DFT results

r2SCAN+rVV10 gives strontium calcium selenide (SrCaSe₂) in R3̄m an ab-plane hole mass of 0.80 m0 and a c-axis hole effective mass of 0.78 m0. r2SCAN predicts that Hf2Ni in I4/mcm has a K0 of 139 GPa.